According to PBEsol, Ti₄Ag₃AuCd₈ (I4/mmm) has a density of electronic states g(E) within roughly 0.4 eV on either side of the Fermi level of 0.894 states/eV per atom, an electron spin polarization in an energy window around E_F of 6.55 % and a largest atomic spin magnetic moment of 0.856 μ_B.
At the AM05 level, Pt₆SnPb₅ (R32) shows a density of electronic states g(E) within roughly 0.4 eV on either side of the Fermi level of 0.454 states/eV per atom.
According to SCAN+rVV10, Mg₂ScWS₅O (P1) has a density of electronic states g(E) within roughly 0.4 eV on either side of the Fermi level of 0.276 states/eV per atom.
According to HSEsol, Ti2Co2SiGe (Pmc21) (4 + 4 superlattice) has a density of electronic states g(E) within roughly 0.4 eV on either side of the Fermi level of 0.458 states/eV per atom.